Simulation summary

At the r2SCAN meta-GGA level, TiCoB (space group P-62m) shows a shear modulus of 180 GPa, a Young's modulus of 435 GPa, a Poisson ratio of 0.21, a density of 6.44 g/cm³, a hydrostatic bulk modulus of 251 GPa and a universal anisotropy index of 0.07.
According to r2SCAN meta-GGA, BaIrRhO6 (space group P312) (+1% uniaxial strain along [0001]) has a lowest optical phonon at the zone centre (negative if imaginary) of 81.85 cm⁻¹.
At the HSE06+BSE level, LiClF (space group I4/mmm) shows a binding energy of the lowest direct exciton of 2.827 eV.
At the r2SCAN meta-GGA level, AlAu2LaSi (space group P4/nmm) shows an interband ε2 (0.5 eV) of 49, an interband ε2 (0.75 eV) of 30, an interband ε2 (1 eV) of 21, an interband ε2 (1.25 eV) of 14, an interband ε2 (1.5 eV) of 11 and an interband ε2 (2 eV) of 14.
At the r2SCAN meta-GGA level, Pt4FeY2Si3 (space group P-4m2) shows a states at the Fermi level of 0.34 per eV per atom.
At the r2SCAN meta-GGA level, PaRaO3 (space group Pnma) shows an energy above hull of 0.0 meV/atom, a cohesive energy of 6.72 eV/atom, a density of 9.21 g/cm³ and a formation energy with spin-orbit coupling of -3.442 eV/atom.
At the r2SCAN+rVV10 level, PtLiH2F8 (space group P-1) shows a field gradient Vzz (Li) of -0.092 ×10²¹ V/m², a field gradient's asymmetry (Li) of 0.63, a quadrupole coupling size (Li) of 0.089 MHz, a highest NQR line (Li) of 0.047 MHz, a field gradient Vzz (H) of 3.69 ×10²¹ V/m² and a field gradient's asymmetry (H) of 0.01.
According to r2SCAN meta-GGA, Nb4C2PS (space group P-6m2) has an elastic constant (C11) of 351 GPa, an elastic constant (C12) of 110 GPa, an elastic constant (C13) of 163 GPa, an elastic constant (C33) of 367 GPa and an elastic constant (C44) of 145 GPa.
According to r2SCAN+rVV10 with HSE06 band edges, a MgAl2O4 (110)/CaF2 (110) junction has a valence offset (film less substrate) of 1.72 eV and a conduction offset (film less substrate) of -0.506 eV.
At the r2SCAN meta-GGA level, Ag4MgLa (space group F-43m) shows a plasma frequency of 4.07 eV, a rms Fermi velocity of 5.34 ×10⁵ m/s and a resistivity times mean free path of 16.1 ×10⁻¹⁶ Ω m².
At the r2SCAN meta-GGA level, V7S8 (space group P-1) (temperature: 600 K) shows a lattice thermal conductivity (a) of 3.8 W/(m K), a lattice thermal conductivity (b) of 3.7 W/(m K) and a lattice thermal conductivity (c) of 4.8 W/(m K).
According to BEEF-vdW, a neutral Co-on-Ni antisite (site 4 of 7) in CoPdNi10 (space group Imm2) (36-atom cell) has a density of states within about 0.4 eV of the Fermi level of 1.478 states/eV per atom, a spin polarisation near the Fermi level of -72.23 %, a net spin moment of the cell of 25.93 μB and a largest spin moment on one atom of 1.800 μB.